First-principles data

| compound | space group | system | method | remark | result |
|---|---|---|---|---|---|
| amorphous Si50Al29Zr21 oxide | - | - | r2SCAN+rVV10 | a learned potential made the glass; this method failed its lab check; its conductivities tend to be low | Allen-Feldman thermal conductivity (600 K) 1.07 W/(m K) |
| CaZn₂P₂(101̄1) [P3̄m1] on a Si₃Ge(110) [P4̄m2] [diamond structure (100)] substrate | - | - | r2SCAN+rVV10 | - | shortest distance across 2.28 Å; interface dipole -1.05 eV |
| CaYIr₄ | F4̄3m | - | r2SCAN+rVV10 | - | magnetic moment 0.00 μB/atom |
| MgAu2F8 | P21/c | interstitial F | r2SCAN with HSE06 band edges | - | transition level above valence band (0/-1) 2.48 eV; transition level below conduction band (0/-1) 1.71 eV |
| Lu₂TiO₅ | P2₁/c | non-spin-polarized | DFT (r2SCAN) | - | volume 11.8 Å³/atom |
| SrMgP₃O₂N₅ | P2₁/c | O_N, 4e site (0.32, 0.02, 0.7) | r2SCAN with HSE06 band edges | - | transition level above valence band (+1/-1) 3.23 eV; transition level below conduction band (+1/-1) 2.39 eV |
| LaScHfPt₂ | I4̄m2 | - | DFT (r2SCAN) | - | elastic constant (C11) 175 GPa; elastic constant (C12) 75.5 GPa; elastic constant (C13) 91.9 GPa; elastic constant (C33) 149 GPa; elastic constant (C44) 15.6 GPa; elastic constant (C66) 41.4 GPa |
| BaCa₂SrTaNbO₉ | P3m1 | - | DFT (PBEsol) | - | highest zone-centre vibration of the computed cell 866.8 cm⁻¹ |